Simulation summary

formula; symmetry; system; theory; remark; result
Zr2Sb; I4/mmm, no. 139; (110) slab; r2SCAN meta-GGA; -; E_vac − E_F 3.68 eV
AgK2RbO2; I4/mmm, no. 139; -; r2SCAN meta-GGA; -; "crystallographic density D_x 3.642 g/cm3; mean nearest-neighbour distance 2.369 Å; length of lattice vector a 5.389 Å"
IrRhGe4; C2/c, no. 15; -; r2SCAN meta-GGA; -; "perceptual lightness L* 79; colour parameter a* 3; b* coordinate in CIELAB colour space 8; chroma in the CIE L*a*b* colour space 8"
AgPtCa; Imma, no. 74; -; r2SCAN meta-GGA; -; "interband part of Im ε(ω) at a photon energy of 0.5 eV 24; interband part of Im ε(ω) at a photon energy of 0.75 eV 48; interband part of Im ε(ω) at a photon energy of 1 eV 53; interband part of Im ε(ω) at a photon energy of 1.25 eV 26; interband part of Im ε(ω) at a photon energy of 1.5 eV 21; interband part of Im ε(ω) at a photon energy of 2 eV 12"
Al6AsP5; Cm, no. 8; +1% uniaxial strain along [001]; LAK; -; harmonic average of the effective mass of holes over crystal directions 0.383 m0
WNb4Ta3; P4/mmm, no. 123; -; r2SCAN meta-GGA; metallic, and in good metals electrons carry most of the heat; "B/G 4.09; longitudinal wave speed c_L 4.55 km/s; transverse wave speed c_T 1.95 km/s; mean acoustic wave velocity 2.21 km/s; T_D 252 K; theoretical minimum κ_L 0.69 W/(m K)"
Fe6CoPd12; R-3; -; r2SCAN meta-GGA; -; density of electronic states at ε_F 0.63 per eV per atom
Li4NI; Pbcm, no. 57; -; r2SCAN meta-GGA; -; "electron effective mass along a 0.32 m0; m_e* along b 0.38 m0; c-axis electron effective mass 0.39 m0"
film of F-43m InAs (110) on Pm-3m LaAlO3 (110); -; -; r2SCAN+rVV10 with HSE06 band edges; -; "valence-band offset (InAs minus LaAlO3) 2.65 eV; conduction-band offset (InAs minus LaAlO3) -1.93 eV"
K2NaThF8; Pmmm; -; r2SCAN meta-GGA; -; μ_0M 0.059 T
La2PdZn4Ge3; P-4m2; -; r2SCAN meta-GGA; -; "average net Bader charge per La atom 1.52 e; average net Bader charge per Pd atom -0.84 e; average net Bader charge per Zn atom 0.07 e; average net Bader charge per Ge atom -0.83 e"
Tb2SrSe4; Pnma, no. 62; -; r2SCAN+rVV10; -; formation energy -2.28 eV/atom
Rb2PoCl4; I4/mmm, no. 139; -; r2SCAN + SOC; -; "valence-band spin splitting 0.00 meV; valence-band spin-splitting coefficient α 0.00 eV Å; magnitude of the conduction-band spin splitting 0.00 meV; conduction-band spin-splitting coefficient α 0.00 eV Å"
ZrRhCu2; I4/mmm; -; r2SCAN meta-GGA; -; density of electronic states at ε_F 0.33 per eV per atom
BePb3N2O; P4/mmm, no. 123; -; r2SCAN meta-GGA; -; DOS near E_F (about ±0.2 eV) 0.220 states/eV per atom
Mg4Pd2Pt; R-3m; -; r2SCAN meta-GGA; -; "average net Bader charge per Mg atom 1.54 e; average net Bader charge per Pd atom -2.08 e; average net Bader charge per Pt atom -2.01 e"